{"formula": "Nb₂Co₂InSb", "sg": "I4̄2d, #122", "case": "mobile holes (h⁺)", "xc": "HSE06 + spin-orbit coupling", "highest power factor over relaxation time (300 K) [×10¹⁰ W/(m K² s)]": 7.3, "highest power factor over relaxation time (600 K) [×10¹⁰ W/(m K² s)]": 21, "highest power factor over relaxation time (900 K) [×10¹⁰ W/(m K² s)]": 34}
{"formula": "CsBrO3", "sg": "R3m", "case": "electrons", "xc": "r2SCAN + spin-orbit coupling", "highest power factor over relaxation time (300 K) [×10¹⁰ W/(m K² s)]": 6.7, "highest power factor over relaxation time (600 K) [×10¹⁰ W/(m K² s)]": 24, "highest power factor over relaxation time (900 K) [×10¹⁰ W/(m K² s)]": 45}
{"formula": "Ba₂Ag₂TeSF₂", "sg": "P4mm, #99", "case": "mobile holes (h⁺)", "xc": "HSE06 + spin-orbit coupling", "highest power factor over relaxation time (300 K) [×10¹⁰ W/(m K² s)]": 5.4, "highest power factor over relaxation time (600 K) [×10¹⁰ W/(m K² s)]": 17, "highest power factor over relaxation time (900 K) [×10¹⁰ W/(m K² s)]": 31}
{"formula": "HoAgPb", "sg": "P6₃mc, #186", "case": "mobile holes (h⁺)", "xc": "r2SCAN + spin-orbit coupling", "remark": "The undoped crystal's own electrons and holes change the coefficient by 10 μV/K or more up to 10²⁰ per cm³ at 300 K, up to 10²¹ at 600 K and up to 10²¹ at 900 K, and the second set's often at heavier doping and lower temperature too. Those values, of which some even have their sign reversed, hang on the overlap, and on giving electrons and holes the same relaxation time. r2SCAN can close a real gap", "highest power factor over relaxation time (300 K) [×10¹⁰ W/(m K² s)]": 0.54, "highest power factor over relaxation time (600 K) [×10¹⁰ W/(m K² s)]": 1.4, "highest power factor over relaxation time (900 K) [×10¹⁰ W/(m K² s)]": 2.2}
{"formula": "anatase-type tantalum oxynitride", "case": "mobile holes (h⁺)", "xc": "HSE06 + spin-orbit coupling", "highest power factor over relaxation time (300 K) [×10¹⁰ W/(m K² s)]": 6.8, "highest power factor over relaxation time (600 K) [×10¹⁰ W/(m K² s)]": 21, "highest power factor over relaxation time (900 K) [×10¹⁰ W/(m K² s)]": 46}
{"formula": "ZnGe(PO₄)₂", "sg": "C2/m, #12", "case": "n-type conduction", "xc": "HSE06 + spin-orbit coupling", "highest power factor over relaxation time (300 K) [×10¹⁰ W/(m K² s)]": 2.8, "highest power factor over relaxation time (600 K) [×10¹⁰ W/(m K² s)]": 7.7, "highest power factor over relaxation time (900 K) [×10¹⁰ W/(m K² s)]": 14}
{"formula": "Cd₂(SO₄)(OH)₂", "sg": "C2/c, #15", "case": "mobile holes (h⁺)", "xc": "r2SCAN + spin-orbit coupling", "highest power factor over relaxation time (300 K) [×10¹⁰ W/(m K² s)]": 11, "highest power factor over relaxation time (600 K) [×10¹⁰ W/(m K² s)]": 20, "highest power factor over relaxation time (900 K) [×10¹⁰ W/(m K² s)]": 24}
{"formula": "InGeS₃", "sg": "C2/m, #12", "case": "n-type conduction", "xc": "HSE06 + spin-orbit coupling", "highest power factor over relaxation time (with a coefficient of at least 100 microvolt per K, 300 K) [×10¹⁰ W/(m K² s)]": 8.0}
{"formula": "SrLa₂HfO₆", "sg": "R3, #146", "case": "mobile holes (h⁺)", "xc": "HSE06 + spin-orbit coupling", "highest power factor over relaxation time (300 K) [×10¹⁰ W/(m K² s)]": 21, "highest power factor over relaxation time (600 K) [×10¹⁰ W/(m K² s)]": 27, "highest power factor over relaxation time (900 K) [×10¹⁰ W/(m K² s)]": 27}
{"formula": "Hf2N2Se", "sg": "P63/mmc", "case": "electrons", "xc": "HSE06 + spin-orbit coupling", "highest power factor over relaxation time (300 K) [×10¹⁰ W/(m K² s)]": 5.8, "highest power factor over relaxation time (600 K) [×10¹⁰ W/(m K² s)]": 15, "highest power factor over relaxation time (900 K) [×10¹⁰ W/(m K² s)]": 25}
{"formula": "La₂Hf₂O₅S₂", "sg": "I4/mmm, #139", "case": "mobile holes (h⁺)", "xc": "HSE06 + spin-orbit coupling", "highest power factor over relaxation time (with a coefficient of at least 100 microvolt per K, 300 K) [×10¹⁰ W/(m K² s)]": 5.1}
{"formula": "AgScF₄", "sg": "P2₁/c, #14", "case": "mobile holes (h⁺)", "xc": "HSE06 + spin-orbit coupling", "highest power factor over relaxation time (300 K) [×10¹⁰ W/(m K² s)]": 6.1, "highest power factor over relaxation time (600 K) [×10¹⁰ W/(m K² s)]": 11, "highest power factor over relaxation time (900 K) [×10¹⁰ W/(m K² s)]": 11}